{"compound": "La4NS3", "space_group": "Cmmm", "method": "r²SCAN", "B0 [GPa]": 90}